Computed values

Crystal, Functional, Work of separation [J/m²], Shortest distance across [Å], Interface dipole [eV]
"film of cubic SiC2N4 (100) on tetragonal CuGaSe2 (110), fit 2", r2SCAN+rVV10, 0.513, 1.88, -0.120